Computed values

Calculations on Cu2HfGa (No. 225) with r2SCAN+rVV10 yield a magnetic moment per formula unit of 0.00 μB.

Calculations on KGdNb6Cl18 (No. 146) with r2SCAN+rVV10 yield a total spin moment per formula unit of 7.00 μB.

With DFT-PBEsol, we obtain for Sc2ZrCo (No. 62) a total magnetic moment of 0.00 μB/formula unit.

Calculations on HfTi3Sn6O20 (No. 65) with DFT (r2SCAN) yield a net moment per formula unit of 0.00 μB.

Calculations on PbTi2ZrO6 (P4/mmm) with DFT-PBE (remark: another spin order may be lower) yield a magnetic moment per formula unit of 1.15 μB.

With DFT-PBE, we obtain for Co3Ir (No. 221) a net moment of 5.80 μB/formula unit.

With DFT (r2SCAN), we obtain for DyIn3O6 (I212121) (remark: 4f moments left out) a net magnetic moment of 0.00 μB per formula unit.

With r2SCAN+rVV10, we obtain for MgB4 (No. 12) a total spin moment of 0.00 μB/formula unit.